Simulation summary

r2SCAN+rVV10 run on BaBi2F12 (P1, No. 1) finished: hole DOS effective mass = 17 m0, 300 K effective density of valence-band states NV = 1.7e+21 cm^-3, splitting of the top two valence bands = 0.01 eV
r2SCAN+U+rVV10 run on Tl2Fe(SeO3)2 (C2/m, No. 12) finished: hole DOS effective mass = 14 m0, 300 K effective density of valence-band states NV = 1.3e+21 cm^-3, energy offset ΔE to the next same-spin valence band = 0.75 eV